N-type carriers in LaMg3Sb3 in #148 was studied in HSE06+SOC, where its thermopower at 300 K for a doping level of 1e+18 cm⁻³ equals -608 uV/K, its thermopower at 300 K for a doping level of 1e+19 cm⁻³ equals -410 uV/K, its thermopower at 300 K for a doping level of 1e+20 cm⁻³ equals -216 uV/K and its thermopower at 300 K for a doping level of 1e+21 cm⁻³ equals -50 uV/K.

Within r²SCAN+rVV10, Y3InS in Cmcm is found to have an average net Bader charge per Y atom of 1.36 e, an average net Bader charge per In atom of -2.22 e and an average net Bader charge per S atom of -1.86 e.

Within G0W0+BSE, AlO in I4/mmm is found to have a BSE refractive index at 589 nm of 2.146.

Within r²SCAN+SOC, hole transport in SnV4O12 in #5 (remark: The holes are so heavy that they may hop rather than move in bands, which the calculation assumes) is found to have a (S²σ/τ)_max at T = 300 K of 5.2 ×10¹⁰ W/(m K² s), a (S²σ/τ)_max at T = 600 K of 5.0 ×10¹⁰ W/(m K² s) and a (S²σ/τ)_max at T = 900 K of 5.2 ×10¹⁰ W/(m K² s).